When MnZrO3 (R3c) (at 600 K) is calculated with r2SCAN+U, the median free path (heat carriers) is 18 nm, the median speed (heat carriers) is 3.4 km/s and the median lifetime (heat carriers) is 4.6 ps.
When the (010) surface of FeIr$_5$ (Cm, no. 8) (film 8.1 angstroms in thickness) is calculated with HSE12s (remark: doubtful), the work function is 4.71 eV.
We ran DFT (r2SCAN) on BaPtS$_3$ (P6$_3$/mmc, no. 194) (remark: elastically unstable) and found that its elastic constant (C11) is 87.7 GPa, its elastic constant (C12) is 29.8 GPa, its elastic constant (C13) is 23.4 GPa, its elastic constant (C33) is 99.1 GPa and its elastic constant (C44) is -16.9 GPa.
When CdSnSiO$_5$ (C2/c, no. 15) (uniaxial [001] strain of -1.6%) is calculated with DFT (r2SCAN), the energy relative to the unstrained cell is 1.845 meV/atom and the uniaxial stress, positive in tension is -3.050 GPa.
When WNi$_2$ (P6/mmm, no. 191) is calculated with DFT-PBEsol, the formation energy is -0.08 eV per atom.
We ran r2SCAN with HSE06's shift on amorphous HfO$_2$-Y$_2$O$_3$-SiO$_2$ (molar ratio 57.5:19.8:22.8) (remark: a learned potential made the glass) and found that its calculated Tauc gap is 5.753 eV and its refractive index at 633 nm is 1.952.
We ran PBE0 on cotunnite-type CaH$_2$ and found that its formation energy is -0.63 eV per atom. As measured, CaH2 (Pnma) has a formation enthalpy of -44.5 kcal/mol (298 K).
We ran DFT (r2SCAN) on Na$_3$Ga$_3$GeO$_8$ (R-3m, no. 166) and found that its mean electron effective mass is 0.35 electron masses.